Task: estimate the PET-MAD-S 1.6 (machine-learned potential) result for Pb<sub>3</sub>SSe<sub>2</sub> in P-3m1, trigonal.
Answer: cell volume 171.6 Å³ and number of formula units Z 1

Q: What does DFT-PBEsol give for Li2BaSiO4 in I-42m?
A: The unit cell volume (Z = 2) is 194.8 Å³.

Task: estimate the DFT-PBEsol result for tetragonal Rb2KTeH in P4/mmm.
Answer: volume of the unit cell 162.0 Å³ and number of formula units Z 1

Q: What does DFT-r2SCAN give for InCu<sub>3</sub>Ca<sub>4</sub> in Pmm2, orthorhombic?
A: The unit cell volume (8 atoms) is 203.8 Å³.

Q: What does DFT-PBE give for TiZrBa<sub>2</sub>O<sub>6</sub> in Fm-3m, cubic?
A: The unit cell volume is 563.2 Å³ and the number of formula units Z is 4.

Q: What does SCAN+rVV10 give for NiAs-type IrSn in P63/mmc?
A: The volume of the unit cell is 75.37 Å³ and the number of atoms in the cell is 4.

Q: What does r²SCAN+D3(BJ) give for SnPt2Se6 in P-31m?
A: The volume of the unit cell is 215.4 Å³ and the number of atoms in the cell is 9.

Task: estimate the DFT-r2SCAN result for AlZr<sub>2</sub>Sc in I4/mmm, tetragonal.
Answer: conventional cell volume (8 atoms) 169.3 Å³

Q: What does r²SCAN+U give for PuRb<sub>2</sub>I<sub>4</sub>Cl<sub>2</sub> in C2/m, monoclinic?
A: The conventional cell volume is 733.9 Å³, the number of formula units Z is 2 and the volume per atom is 40.77 Å³.

Q: What does vdW-DF2 give for chromium dichloride (CrCl<sub>2</sub>) in Pnnm, orthorhombic?
A: The cell volume (Z = 2) is 148.4 Å³.

Q: What does DFT-HSE06 give for TaTiSi<sub>4</sub> in F222, orthorhombic?
A: The unit cell volume (24 atoms) is 339.2 Å³.

Task: estimate the MACE-MPA-0 (machine-learned potential) result for Ti4RhIn in P4/mmm.
Answer: unit cell volume (Z = 1) 102.7 Å³

Task: estimate the revPBE result for RuScGe<sub>2</sub> in Fm-3m, cubic.
Answer: cell volume (16 atoms) 265.2 Å³

Task: estimate the r²SCAN+rVV10 result for GdTlP<sub>2</sub>S<sub>6</sub> in P2<sub>1</sub>, monoclinic.
Answer: volume of the conventional unit cell 466.6 Å³, number of atoms in the cell 20 and volume per atom 23.33 Å³

Task: estimate the r²SCAN+rVV10 result for SrTaNiAs2 in F222.
Answer: volume of the unit cell (Z = 4) 408.1 Å³

Task: estimate the PET-OMat-S (machine-learned potential) result for CdZnRb<sub>2</sub>As<sub>2</sub> in P-4m2, tetragonal.
Answer: unit-cell volume 175.3 Å³ and number of atoms in the cell 6

Task: estimate the PET-OMat-S (machine-learned potential) result for GeSi<sub>7</sub> in P3m1, trigonal.
Answer: conventional cell volume 166.2 Å³ and number of formula units Z 1

Task: estimate the PW91 result for rock-salt GaN in Fm-3m.
Answer: volume of the conventional unit cell (Z = 4) 78.43 Å³

Q: What does DFT-r2SCAN give for Be<sub>4</sub>Si<sub>4</sub>SbNAs<sub>6</sub> in P1, triclinic?
A: The volume of the unit cell is 288.5 Å³ and the number of atoms in the cell is 16.

Task: estimate the DFT-r2SCAN result for Hf2B in P63/mmc.
Answer: unit cell volume (12 atoms) 194.3 Å³

Q: What does rMS-RPBEl give for tungsten diphosphide (WP<sub>2</sub>) in C2/m, monoclinic?
A: The volume of the unit cell (12 atoms) is 175.0 Å³.

Task: estimate the vdW-DF3-opt2 result for KHBr<sub>2</sub> in I4/mcm, tetragonal.
Answer: unit cell volume 423.4 Å³, number of atoms in the cell 16 and volume per atom 26.46 Å³

Task: estimate the PET-MAD-S 1.6 (machine-learned potential) result for Ir5Sn7 in I4mm.
Answer: volume of the conventional unit cell (Z = 2) 478.9 Å³

Q: What does WC give for BaRbAs in P6<sub>3</sub>/mmc, hexagonal?
A: The cell volume is 201.9 Å³ and the number of atoms in the cell is 6.